HSE06+BSE run on Ca2Hf7O16 (R-3, rhombohedral) finished: Eb (lowest direct exciton) = 0.528 eV, RI at 589 nm (incl. excitons) = 2.099